cubic Ti2WAl (Fm-3m), compare: structure | PBE against the same structure | GGA-PBE energy difference, this structure minus the lower one in the trial report 32 meV/atom